First-principles data

Task: estimate the r2SCAN+U result for CsK2NpCl6 (space group P21/c).
Answer: cesium electric field gradient (Vzz) 2.88 ×10²¹ V/m², EFG asymmetry (Cs) 0.22, Cs NQCC (absolute value) 0.239 MHz, highest NQR transition frequency for Cs 0.051 MHz, potassium electric field gradient (Vzz) 1.22 ×10²¹ V/m² and EFG asymmetry (K) 0.99

Task: estimate the r2SCAN meta-GGA result for YCu₄As₂ (space group P4₂/mnm).
Answer: yttrium electric field gradient (Vzz) -0.84 ×10²¹ V/m², EFG asymmetry (Y) 0.58, copper electric field gradient (Vzz) 0.49 ×10²¹ V/m², EFG asymmetry (Cu) 0.09, Cu NQCC (absolute value) 2.61 MHz and highest NQR transition frequency for Cu 1.31 MHz

Q: What does r2SCAN+U give for SrCoPuO₆ (space group P3̄1c)?
A: The strontium electric field gradient (Vzz) is -7.45 ×10²¹ V/m², the EFG asymmetry (Sr) is 0.00, the Sr NQCC (absolute value) is 55.0 MHz, the highest NQR transition frequency for Sr is 9.16 MHz, the cobalt electric field gradient (Vzz) is -1.59 ×10²¹ V/m² and the EFG asymmetry (Co) is 0.00.

Q: What does r2SCAN meta-GGA give for CrMn₅Co₂ (space group I4/mmm)?
A: The chromium electric field gradient (Vzz) is 1.29 ×10²¹ V/m², the EFG asymmetry (Cr) is 0.00, the Cr NQCC (absolute value) is 4.67 MHz, the highest NQR transition frequency for Cr is 2.34 MHz, the cobalt electric field gradient (Vzz) is 1.75 ×10²¹ V/m² and the EFG asymmetry (Co) is 0.53.